Calculated properties

We ran r2SCAN+rVV10 with HSE06 band edges on a Te self-interstitial in orthorhombic Hg<sub>2</sub>BeTe<sub>3</sub> (space group Cmc2<sub>1</sub>) and found that its number of unpaired electrons per defect of charge +2 is 0.00, its number of unpaired electrons per defect of charge +1 is 1 and its number of unpaired electrons per defect of charge 0 is 0.00.

When Mg vacancy in Cu2MgSnS4 (space group I-42m) is calculated with r2SCAN with HSE06 band edges (remark: further charges may be stable), the number of unpaired electrons per defect of charge 0 is 0.00, the number of unpaired electrons per defect of charge -1 is 1 and the number of unpaired electrons per defect of charge -2 is 0.00.

When Mg vacancy in chalcopyrite MgSnAs2 (space group I-42d) is calculated with r2SCAN+rVV10 with HSE06 band edges (remark: further charges may be stable), the number of unpaired electrons per defect of charge +2 is 0.00, the number of unpaired electrons per defect of charge +1 is 1, the number of unpaired electrons per defect of charge 0 is 0.00 and the number of unpaired electrons per defect of charge -2 is 0.00.

When a Li-on-Be substitution in tetragonal MgBeS<sub>2</sub> (space group I-42d) is calculated with r2SCAN with HSE06 band edges (remark: further charges may be stable), the number of unpaired electrons per defect of charge 0 is 1 and the number of unpaired electrons per defect of charge -1 is 0.00.

When a N-on-O substitution in tetragonal KNaNdTaO<sub>5</sub> (space group P4/nmm) (2c site (0.25, 0.25, 0.97)) is calculated with r2SCAN with HSE06 band edges, the number of unpaired electrons per defect of charge +2 is 1, the number of unpaired electrons per defect of charge +1 is 0.00, the number of unpaired electrons per defect of charge 0 is 1 and the number of unpaired electrons per defect of charge -1 is 0.00.

We ran r2SCAN with HSE06 band edges on a C-on-O substitution in rhombohedral In<sub>6</sub>MoO<sub>12</sub> (space group R-3) (frac. coords [0.02, 0.18, 0.88], Wyckoff symbol 18f) and found that its number of unpaired electrons per defect of charge +4 is 0.00, its number of unpaired electrons per defect of charge +3 is 1 and its number of unpaired electrons per defect of charge -2 is 0.00.

When an O self-interstitial in monoclinic DyMoO<sub>4</sub>Cl (space group C2/m) is calculated with r2SCAN with HSE06 band edges, the number of unpaired electrons per defect of charge +2 is 0.00, the number of unpaired electrons per defect of charge +1 is 1, the number of unpaired electrons per defect of charge 0 is 0.00 and the number of unpaired electrons per defect of charge -2 is 0.00.

When a Cl-on-O substitution in monoclinic Ca<sub>9</sub>CdO<sub>10</sub> (space group C2/m) (on the 8j site with fractional coordinates 0.25, 0.1, 0.25) is calculated with r2SCAN with HSE06 band edges (remark: further charges may be stable), the number of unpaired electrons per defect of charge +1 is 0.00 and the number of unpaired electrons per defect of charge 0 is 1.

When a Eu-on-Sr substitution in monoclinic Sr<sub>2</sub>BiScO<sub>6</sub> (space group P2<sub>1</sub>/c) is calculated with r2SCAN with HSE06 band edges, the number of unpaired electrons per defect of charge +1 is 6, the number of unpaired electrons per defect of charge 0 is 7, the number of unpaired electrons per defect of charge -2 is 7 and the number of unpaired electrons per defect of charge -3 is 8.

We ran r2SCAN with HSE06 band edges on a Mn-on-In substitution in epsilon-In<sub>2</sub>S<sub>3</sub> and found that its number of unpaired electrons per defect of charge +1 is 3, its number of unpaired electrons per defect of charge 0 is 4 and its number of unpaired electrons per defect of charge -1 is 5.

When a vacant In site in tetragonal Ag<sub>2</sub>InAlTe<sub>4</sub> (space group I-4) is calculated with r2SCAN+rVV10 with HSE06 band edges, the number of unpaired electrons per defect of charge 0 is 1, the number of unpaired electrons per defect of charge -1 is 0.00, the number of unpaired electrons per defect of charge -2 is 1 and the number of unpaired electrons per defect of charge -3 is 0.00.

When N on Se's site in InSbSe (space group Pm) (site 1a at 0.6 0 0.86) is calculated with r2SCAN+rVV10 with HSE06 band edges, the number of unpaired electrons per defect of charge 0 is 1 and the number of unpaired electrons per defect of charge -1 is 0.00.

We ran r2SCAN with HSE06 band edges on a La-on-Ca substitution in trigonal Ca<sub>2</sub>MgO<sub>3</sub> (space group P-3m1) (remark: further charges may be stable) and found that its number of unpaired electrons per defect of charge +1 is 0.00 and its number of unpaired electrons per defect of charge 0 is 1.

When a N-on-O substitution in zincospiroffite (Zn<sub>2</sub>Te<sub>3</sub>O<sub>8</sub>) (frac. coords [0.24, 0.52, 0.46], Wyckoff symbol 8f) is calculated with r2SCAN with HSE06 band edges, the number of unpaired electrons per defect of charge +3 is 0.00, the number of unpaired electrons per defect of charge +2 is 1, the number of unpaired electrons per defect of charge +1 is 0.00 and the number of unpaired electrons per defect of charge -1 is 0.00.

When a vacant Zn site in tetragonal Ag<sub>2</sub>ZnSiTe<sub>4</sub> (space group I-4) is calculated with r2SCAN+rVV10 with HSE06 band edges (remark: further charges may be stable), the number of unpaired electrons per defect of charge -1 is 1 and the number of unpaired electrons per defect of charge -2 is 0.00.

When antisite As on the Al sublattice in wurtzite AlAs (space group P6<sub>3</sub>mc) is calculated with r2SCAN with HSE06 band edges (remark: further charges may be stable), the number of unpaired electrons per defect of charge +2 is 0.00, the number of unpaired electrons per defect of charge +1 is 1, the number of unpaired electrons per defect of charge 0 is 0.00 and the number of unpaired electrons per defect of charge -2 is 0.00.

When a S-on-F substitution in trigonal SnB<sub>2</sub>O<sub>3</sub>F<sub>2</sub> (space group P31m) is calculated with r2SCAN+rVV10 with HSE06 band edges (remark: further charges may be stable), the number of unpaired electrons per defect of charge 0 is 1 and the number of unpaired electrons per defect of charge -1 is 0.00.

When a vacant N site in tetragonal CaMg<sub>3</sub>SiN<sub>4</sub> (space group I4<sub>1</sub>/a) (frac. coords [0.1, 0.42, 0.45], Wyckoff symbol 16f) is calculated with r2SCAN with HSE06 band edges (remark: further charges may be stable), the number of unpaired electrons per defect of charge +3 is 0.00, the number of unpaired electrons per defect of charge +2 is 1, the number of unpaired electrons per defect of charge +1 is 0.00 and the number of unpaired electrons per defect of charge 0 is 1.

We ran r2SCAN with HSE06 band edges on a vacant Ag site in tetragonal AgCd<sub>2</sub>AlO<sub>4</sub> (space group I-42m) (remark: further charges may be stable) and found that its number of unpaired electrons per defect of charge 0 is 1 and its number of unpaired electrons per defect of charge -1 is 0.00.

We ran r2SCAN+rVV10 with HSE06 band edges on a Ni-on-Mg substitution in tetragonal AgMg<sub>2</sub>GaTe<sub>4</sub> (space group I-42m) and found that its number of unpaired electrons per defect of charge +1 is 3, its number of unpaired electrons per defect of charge 0 is 2 and its number of unpaired electrons per defect of charge -1 is 1.

When Sc on Nb's site in ScNbO4 (space group Pnc2) is calculated with r2SCAN with HSE06 band edges (remark: further charges may be stable), the number of unpaired electrons per defect of charge +1 is 1, the number of unpaired electrons per defect of charge -1 is 1 and the number of unpaired electrons per defect of charge -2 is 0.00.

We ran r2SCAN with HSE06 band edges on Cd on Ge's site in diamond-cubic Ge (space group Fd-3m) (remark: further charges may be stable) and found that its number of unpaired electrons per defect of charge 0 is 0.00, its number of unpaired electrons per defect of charge -1 is 1 and its number of unpaired electrons per defect of charge -2 is 0.00.

When a N-on-P substitution in marcasite-type FeP<sub>2</sub> is calculated with r2SCAN with HSE06 band edges, the number of unpaired electrons per defect of charge +1 is 1 and the number of unpaired electrons per defect of charge 0 is 0.00.

We ran r2SCAN with HSE06 band edges on a Nb-on-Ti substitution in tetragonal Cu<sub>2</sub>MgTiS<sub>4</sub> (space group I-42m) (remark: further charges may be stable) and found that its number of unpaired electrons per defect of charge +1 is 0.00 and its number of unpaired electrons per defect of charge 0 is 1.

When a Zr self-interstitial in monoclinic Zr<sub>3</sub>O<sub>3</sub>N<sub>2</sub> (space group Cm) is calculated with r2SCAN with HSE06 band edges (remark: further charges may be stable), the number of unpaired electrons per defect of charge +4 is 0.00, the number of unpaired electrons per defect of charge +3 is 1 and the number of unpaired electrons per defect of charge +2 is 0.00.

When a vacant Ti site in tetragonal SrMg<sub>3</sub>TiN<sub>4</sub> (space group I4<sub>1</sub>/a) is calculated with r2SCAN with HSE06 band edges, the number of unpaired electrons per defect of charge -2 is 2, the number of unpaired electrons per defect of charge -3 is 1 and the number of unpaired electrons per defect of charge -4 is 0.00.

When a Be-on-B substitution in rhombohedral Ba<sub>3</sub>Al(BO<sub>3</sub>)<sub>3</sub> (space group R-3) is calculated with r2SCAN with HSE06 band edges, the number of unpaired electrons per defect of charge +1 is 0.00, the number of unpaired electrons per defect of charge 0 is 1 and the number of unpaired electrons per defect of charge -1 is 0.00.

We ran r2SCAN with HSE06 band edges on a Ta self-interstitial in orthorhombic Ta<sub>2</sub>Pt<sub>3</sub>Se<sub>8</sub> (space group Pbam) (remark: further charges may be stable) and found that its number of unpaired electrons per defect of charge +3 is 2 and its number of unpaired electrons per defect of charge +2 is 3.

We ran r2SCAN with HSE06 band edges on interstitial O in BiB2O4F (space group P32) and found that its number of unpaired electrons per defect of charge +2 is 0.00, its number of unpaired electrons per defect of charge +1 is 1, its number of unpaired electrons per defect of charge 0 is 0.00 and its number of unpaired electrons per defect of charge -2 is 0.00.

When Ni on Hf's site in tetragonal SrHfO3 (space group I4/mcm) is calculated with r2SCAN with HSE06 band edges (remark: further charges may be stable; The perfect crystal gains by a distortion that a defect or a carrier set off in another calculation, so it is probably unstable at 0 K, and these numbers are for the undistorted form), the number of unpaired electrons per defect of charge +3 is 1, the number of unpaired electrons per defect of charge +2 is 0.00, the number of unpaired electrons per defect of charge 0 is 0.00, the number of unpaired electrons per defect of charge -1 is 1 and the number of unpaired electrons per defect of charge -2 is 2.

We ran r2SCAN+rVV10 with HSE06 band edges on a vacant Zn site in tetragonal AgZn<sub>2</sub>InTe<sub>4</sub> (space group I-42m) and found that its number of unpaired electrons per defect of charge 0 is 0.00, its number of unpaired electrons per defect of charge -1 is 1 and its number of unpaired electrons per defect of charge -2 is 0.00.

When a Mn-on-In substitution in monoclinic RbIn<sub>5</sub>S<sub>8</sub> (space group C2/m) (crystallographic site 4i, (x, y, z) = (0.15, 0, 0.42)) is calculated with r2SCAN with HSE06 band edges, the number of unpaired electrons per defect of charge +3 is 3, the number of unpaired electrons per defect of charge +1 is 3, the number of unpaired electrons per defect of charge 0 is 4 and the number of unpaired electrons per defect of charge -1 is 5.